DFT results

[r2SCAN meta-GGA] Ba2Mg15Zn2 (R-3m): elastic constant (C11) = 61.3 GPa, elastic constant (C12) = 23.4 GPa, elastic constant (C13) = 13.2 GPa, elastic constant (C33) = 76.7 GPa, elastic constant (C44) = 19.5 GPa, elastic constant (C14) = -0.2 GPa